First-principles data

Y4NiCr3O12 (space group P-1) by r²SCAN+U → net magnetic moment 0.20 μB/atom
V9Mo2 (space group C2/m) by DFT-r2SCAN → net magnetic moment 0.08 μB/atom